Calculated properties

formula & space group & method & result \\
\hline
enargite-type Cu3PS4 & - & an optimally tuned hybrid (PBE-based, with a spin-orbit correction) & calculated direct–fundamental bandgap difference (optimally tuned hybrid functional) 0.08 eV \\
BeSO4 & P3121 & an optimally tuned hybrid (PBE-based) & calculated direct–fundamental bandgap difference (optimally tuned hybrid functional) 0.19 eV; tuned short-range exact-exchange admixture 42.0 %; spatial spread of the Wannier orbital on which the hybrid functional is tuned 3.44 Å² \\
Ca2Al2(B2O5)(BO3)2 & P-1 & an optimally tuned hybrid (PBE-based) & calculated direct–fundamental bandgap difference (optimally tuned hybrid functional) 0.00 eV; tuned short-range exact-exchange admixture 35.3 %; spatial spread of the Wannier orbital on which the hybrid functional is tuned 0.83 Å² \\
SnI2F2 & R3, #146 & an optimally tuned hybrid (PBE-based, with a spin-orbit correction) & calculated direct–fundamental bandgap difference (optimally tuned hybrid functional) 0.05 eV \\
LiAl(CO3)2 & R-3 & an optimally tuned hybrid (PBE-based) & calculated direct–fundamental bandgap difference (optimally tuned hybrid functional) 0.56 eV; tuned short-range exact-exchange admixture 36.2 %; spatial spread of the Wannier orbital on which the hybrid functional is tuned 1.63 Å² \\
KTlS2 & I4/mcm, #140 & an optimally tuned hybrid (PBE-based, with a spin-orbit correction) & calculated direct–fundamental bandgap difference (optimally tuned hybrid functional) 0.00 eV \\
Cs2PdAs2 & Cmcm, #63 & an optimally tuned hybrid (PBE-based, with a spin-orbit correction) & calculated direct–fundamental bandgap difference (optimally tuned hybrid functional) 0.39 eV \\
Cu2BeSiS4 & I-42m, #121 & an optimally tuned hybrid (PBE-based, with a spin-orbit correction) & calculated direct–fundamental bandgap difference (optimally tuned hybrid functional) 0.13 eV \\
ScInF6 & Fm-3m, #225 & an optimally tuned hybrid (PBE-based, with a spin-orbit correction) & calculated direct–fundamental bandgap difference (optimally tuned hybrid functional) 0.00 eV \\
CuInSi2As4 & I-4, #82 & an optimally tuned hybrid (PBE-based, with a spin-orbit correction) & calculated direct–fundamental bandgap difference (optimally tuned hybrid functional) 0.05 eV \\
CaHgO2 & R-3m, #166 & an optimally tuned hybrid (PBE-based, with a spin-orbit correction) & calculated direct–fundamental bandgap difference (optimally tuned hybrid functional) 0.45 eV \\
PdMo2O7 & P1, #1 & an optimally tuned hybrid (PBE-based, with a spin-orbit correction) & calculated direct–fundamental bandgap difference (optimally tuned hybrid functional) 0.14 eV \\
Li2Mg(CO3)2 & P-1, #2 & an optimally tuned hybrid (PBE-based) & calculated direct–fundamental bandgap difference (optimally tuned hybrid functional) 0.34 eV; tuned short-range exact-exchange admixture 37.3 %; spatial spread of the Wannier orbital on which the hybrid functional is tuned 1.52 Å² \\
La3Cu3P4 & I-43d & an optimally tuned hybrid (PBE-based, with a spin-orbit correction) & calculated direct–fundamental bandgap difference (optimally tuned hybrid functional) 0.00 eV \\
Ba3Ta2O8 & R-3m & an optimally tuned hybrid (PBE-based, with a spin-orbit correction) & calculated direct–fundamental bandgap difference (optimally tuned hybrid functional) 0.05 eV \\
CaTiN2 & Pmmn, #59 & an optimally tuned hybrid (PBE-based) & calculated direct–fundamental bandgap difference (optimally tuned hybrid functional) 0.00 eV; tuned short-range exact-exchange admixture 17.0 %; spatial spread of the Wannier orbital on which the hybrid functional is tuned 1.75 Å² \\
HgInAlS4 & I-4 & an optimally tuned hybrid (PBE-based, with a spin-orbit correction) & calculated direct–fundamental bandgap difference (optimally tuned hybrid functional) 0.00 eV \\
demicheleite-(Cl) (BiSCl) & Pnma & an optimally tuned hybrid (PBE-based, with a spin-orbit correction) & calculated direct–fundamental bandgap difference (optimally tuned hybrid functional) 0.09 eV \\
KHfIO6 & P4/nmm, #129 & an optimally tuned hybrid (PBE-based, with a spin-orbit correction) & calculated direct–fundamental bandgap difference (optimally tuned hybrid functional) 0.04 eV \\
KPt3(CN)7 & C2 & an optimally tuned hybrid (PBE-based, with a spin-orbit correction) & calculated direct–fundamental bandgap difference (optimally tuned hybrid functional) 0.00 eV \\
scheelite LiLuF4 & - & an optimally tuned hybrid (PBE-based, with a spin-orbit correction) & calculated direct–fundamental bandgap difference (optimally tuned hybrid functional) 0.00 eV \\
Ga4AlSbP4 & Cm & an optimally tuned hybrid (PBE-based, with a spin-orbit correction) & calculated direct–fundamental bandgap difference (optimally tuned hybrid functional) 0.08 eV \\
TeSe & P3_221, #154 & an optimally tuned hybrid (PBE-based, with a spin-orbit correction) & calculated direct–fundamental bandgap difference (optimally tuned hybrid functional) 0.04 eV \\
defect chalcopyrite HgAl2S4 & - & an optimally tuned hybrid (PBE-based, with a spin-orbit correction) & calculated direct–fundamental bandgap difference (optimally tuned hybrid functional) 0.09 eV \\
Na2Ba2B10O17(OH)2 & C2 & an optimally tuned hybrid (PBE-based, with a spin-orbit correction) & calculated direct–fundamental bandgap difference (optimally tuned hybrid functional) 0.00 eV \\